Ge5TeSe4 (C2/m) | HSEsol | net magnetic moment 0.00 μB/formula unit
Sr2MnNiO5 (Ima2) | PBE+U (remark: another spin order may be lower) | total magnetization 5.00 μB per formula unit
ZrV2N3 (P4/mmm) | PBEsol | net magnetic moment 0.13 μB per formula unit
PdTe2 (palladium ditelluride) (Pnnm) | r2SCAN | net moment 0.00 μB/formula unit
low-temperature LiGaSi2O6 clinopyroxene | r2SCAN | magnetic moment per formula unit 0.00 μB
In2VFCl4 (P4/mmm) | r2SCAN (remark: another spin order may be lower) | magnetic moment 2.0 μB per formula unit
NdMn3V4O12 (Im-3) | r2SCAN (remark: 4f moments left out) | magnetic moment 20.0 μB/formula unit
cubic perovskite TlMnCl3 (Pm-3m) | r²SCAN+D4 (remark: in its own antiferromagnetic order) | total magnetic moment per formula unit 0.00 μB
NiAu (R-3m) | r2SCAN (remark: doubtful; another spin order may be lower) | total magnetic moment 0.58 μB per formula unit
CsLaHg4 (P6/mmm) | r2SCAN | magnetic moment per formula unit 0.00 μB
CrZnSn2O6 (R3) | PBEsol (remark: another spin order may be lower) | total spin moment 3.32 μB per formula unit
TiSeBr (P21/m) | r²SCAN+rVV10 | net moment per formula unit 0.00 μB
Y4Rh7As6 (Im-3m) | r2SCAN | magnetic moment per formula unit 0.00 μB
CsLaCuTe3 (Cmcm) | r²SCAN+rVV10 | total spin moment per formula unit 0.00 μB
CaFe8In4V2O24 (P-3m1) | r²SCANh | total magnetic moment 0.00 μB/formula unit
Li3Ti2O5 (Immm) | r²SCAN+U | total magnetization 0.00 μB per formula unit
K2Ag4Se3 (C2/m) | r²SCAN+rVV10 | magnetic moment 0.00 μB/formula unit
HfOS (hafnium oxysulfide) (P213) | r²SCAN+rVV10 | total magnetic moment 0.00 μB/formula unit
RuMnTe4 (P2/m) | vdW-DF-cx (remark: other calculations of this phase find no net moment) | magnetic moment per formula unit 3.03 μB
Ir2OS3 (P21/c) | r²SCAN+rVV10 | magnetic moment 0.00 μB per formula unit
MgNbIrCu (F-43m) | r2SCAN | magnetic moment 0.2 μB/formula unit
La2RuZn (P21/m) | r2SCAN | total spin moment 0.00 μB per formula unit
YIn (Cmcm) | r2SCAN | magnetic moment 0.2 μB per formula unit
Hg3W7As2S12 (P1) | HSE06 | net moment per formula unit 0.00 μB
ScHfBTe (P63mc) | r2SCAN | magnetic moment 0.00 μB/formula unit
SrIn2P2 (P63/mmc) | HSE06 | magnetic moment 0.00 μB/formula unit
ZrZnSi (Pnma) | r2SCAN | magnetic moment per formula unit 0.00 μB
CuFeSeTe (Pmm2) | r²SCAN+rVV10 (remark: other calculations of this phase find no net moment) | magnetic moment 3.75 μB per formula unit
KCoAu3(CN)6 (P312) | r2SCAN | total magnetic moment 3.00 μB/formula unit
KFe4Se4 (Amm2) | r²SCAN+rVV10 | magnetic moment 0.00 μB per formula unit
La3ScO6 (Ia-3) | r2SCAN | net magnetic moment 0.00 μB/formula unit
VInGa3 (R-3m) | r2SCAN (remark: another spin order may be lower) | net magnetic moment 0.87 μB per formula unit